{"compound": "Y₂InAl", "space_group": "Amm2, No. 38", "method": "HSE06", "remark": "doubtful", "avg. Fermi velocity vF [10⁵ m/s]": 3.132}
{"compound": "MgIrP", "space_group": "P6̄m2, No. 187", "method": "PBEsol", "remark": "doubtful", "avg. Fermi velocity vF [10⁵ m/s]": 6.012}
{"compound": "TiN", "space_group": "P6₃/mmc, No. 194", "system": "at a pressure of 1.5 GPa", "method": "MS0", "remark": "doubtful", "avg. Fermi velocity vF [10⁵ m/s]": 4.032}
{"compound": "GaAg₃", "space_group": "P6̄m2, No. 187", "system": "constrained to the AuAg₃ lattice", "method": "HSE06", "remark": "doubtful", "avg. Fermi velocity vF [10⁵ m/s]": 11.14}